Simulation summary

compound  symmetry  functional  intensity reflection coefficient at 450 nm [%]  intensity reflection coefficient at 550 nm [%]  intensity reflection coefficient at 633 nm [%]  intensity reflection coefficient at 650 nm [%]
Ta2Ni3Pt4  C2/m  DFT-r2SCAN  56  55  54  54